Computed values

TiRu₃O₈ in Immm, #71, (010) surface, outermost layer O, subsurface O and TiRu₃O₄ | r2SCAN meta-GGA | scalar surface stress ½ Tr f (positive if tensile): 0.7 N/m
HoAu4 in I4/m, (101) surface, ending in Au over Au and Ho | r2SCAN meta-GGA | scalar surface stress ½ Tr f (positive if tensile): 1.3 N/m
Zr₂Nb₂C₃ in C2/m, #12, (100) surface, outermost layer a half-occupied layer of C, subsurface Zr | r2SCAN meta-GGA | scalar surface stress ½ Tr f (positive if tensile): 0.3 N/m
Ba₂SnTe₂S₂ in P2₁/m, #11, (100) surface, outermost layer Te, subsurface Te and Sn | r²SCAN+rVV10 | scalar surface stress ½ Tr f (positive if tensile): 0.0 N/m
Mn₅Ga₂B₂ in Cmce, #64, (100) surface, outermost layer Ga, subsurface 2 Mn | r2SCAN meta-GGA | scalar surface stress ½ Tr f (positive if tensile): 1.1 N/m
Ca6Sb3P in P21/c, (010) surface, ending in Ca over Ca and CaSb | r²SCAN+rVV10 | scalar surface stress ½ Tr f (positive if tensile): -0.2 N/m
Mn₂FeB₂ in P4/mbm, #127, (201) surface, outermost layer B, subsurface Mn | r2SCAN meta-GGA | scalar surface stress ½ Tr f (positive if tensile): 1.8 N/m
K₂Hg₇ in P3̄m1, #164, (0001) surface, outermost layer a half-occupied layer of Hg, subsurface K | r2SCAN meta-GGA | scalar surface stress ½ Tr f (positive if tensile): 0.3 N/m
Tm2OS2 in P21/c, (10-2) surface, ending in S over Tm | r2SCAN meta-GGA (remark: 4f levels left out) | scalar surface stress ½ Tr f (positive if tensile): 1.2 N/m
SrMg₅P₄ in P3̄m1, #164, (101̄0) surface, outermost layer a half-occupied layer of SrMg, subsurface Mg₂P₂ | r2SCAN meta-GGA | scalar surface stress ½ Tr f (positive if tensile): -0.8 N/m
CaIr₂Ge₂ in I4/mmm, #139, (103) surface, outermost layer Ir, subsurface Ge | r2SCAN meta-GGA | scalar surface stress ½ Tr f (positive if tensile): -0.3 N/m
Magnéli phase V₆O₁₁, (102) surface, outermost layer a half-occupied layer of O, subsurface a half-occupied layer of O and 2 O | r2SCAN meta-GGA | scalar surface stress ½ Tr f (positive if tensile): -0.4 N/m
full-Heusler Ni₂MnGe, (110) surface, outermost layer Ni₂MnGe, subsurface Ni₂MnGe | r2SCAN meta-GGA | scalar surface stress ½ Tr f (positive if tensile): 2.9 N/m
ordered Hg₀.₅Zn₀.₅S in P4̄m2, #115, (001) surface, outermost layer a half-occupied layer of Hg, subsurface S | r2SCAN meta-GGA | scalar surface stress ½ Tr f (positive if tensile): 0.0 N/m
Cr₂N in P3̄1m, #162, (0001) surface, outermost layer a half-occupied layer of N, subsurface Cr | r2SCAN meta-GGA | scalar surface stress ½ Tr f (positive if tensile): -0.4 N/m
Y₂PTe in P6₃/mmc, #194, (101̄1) surface, outermost layer a half-occupied layer of P, subsurface Te | r²SCAN+rVV10 | scalar surface stress ½ Tr f (positive if tensile): 0.2 N/m
YbPO4 in I41/amd, (110) surface, ending in 2 O over YbP | r2SCAN meta-GGA | scalar surface stress ½ Tr f (positive if tensile): 1.7 N/m
LaRhGe₂ in Cmcm, #63, (010) surface, outermost layer Ge, subsurface La | r2SCAN meta-GGA | scalar surface stress ½ Tr f (positive if tensile): 0.0 N/m
Tm₂Al₃Si₂ in C2/m, #12, (112̄) surface, outermost layer Si, subsurface Tm₂Al₃ | r2SCAN meta-GGA | scalar surface stress ½ Tr f (positive if tensile): 1.1 N/m
La4Co2Sn5 in C2/m, (10-1) surface, ending in Sn over La | r2SCAN meta-GGA | scalar surface stress ½ Tr f (positive if tensile): 1.2 N/m
Ba₄Sn₂O in P2₁/m, #11, (001) surface, outermost layer Ba, subsurface Ba and SnO | r2SCAN meta-GGA | scalar surface stress ½ Tr f (positive if tensile): 0.4 N/m
ordered Hg₀.₅Cd₀.₅Te₀.₅Se₀.₅ in R3m, #160, (112̄0) surface, outermost layer HgCdTeSe, subsurface HgCdTeSe | r²SCAN+rVV10 | scalar surface stress ½ Tr f (positive if tensile): 0.4 N/m
SmPdGa in Pnma, #62, (100) surface, outermost layer Sm, subsurface Ga | r2SCAN meta-GGA | scalar surface stress ½ Tr f (positive if tensile): 0.7 N/m
Nb₂Mn₃Ni in P6₃/mmc, #194, (101̄0) surface, outermost layer Mn, subsurface 2 Nb | r2SCAN meta-GGA | scalar surface stress ½ Tr f (positive if tensile): 0.0 N/m
VMo₂S₄ in C2/m, #12, (100) surface, outermost layer a half-occupied layer of V, subsurface S | r2SCAN meta-GGA | scalar surface stress ½ Tr f (positive if tensile): -0.3 N/m
Sc5Bi3S in P63/mcm, (0001) surface, ending in half a plane of Sc2S over Sc3Bi3 | r2SCAN meta-GGA | scalar surface stress ½ Tr f (positive if tensile): 0.8 N/m
Ba2PdGa10 in I4/mmm, (100) surface, ending in Ba2PdGa10 over Ba2PdGa10 | r2SCAN meta-GGA | scalar surface stress ½ Tr f (positive if tensile): 1.5 N/m
Cs₃MnO₃ in P1̄, #2, (011) surface, outermost layer Cs, subsurface Cs and Cs | r²SCAN+U (remark: The ionisation energy lies outside the usual range, so it may be wrong) | scalar surface stress ½ Tr f (positive if tensile): 0.5 N/m
EuSi6 in Cmcm, (110) surface, ending in 2 Si over Eu | r2SCAN meta-GGA | scalar surface stress ½ Tr f (positive if tensile): -0.6 N/m
hexagonal YSi₂, (101̄1) surface, outermost layer Si, subsurface Y | r2SCAN meta-GGA | scalar surface stress ½ Tr f (positive if tensile): 2.7 N/m
β-GeTe, (110) surface, outermost layer a half-occupied layer of GeTe, subsurface GeTe | r²SCAN+rVV10 | scalar surface stress ½ Tr f (positive if tensile): -0.2 N/m
Tl₃PO₄ in P6₃, #173, (112̄0) surface, outermost layer Tl, subsurface Tl | r2SCAN meta-GGA | scalar surface stress ½ Tr f (positive if tensile): 0.2 N/m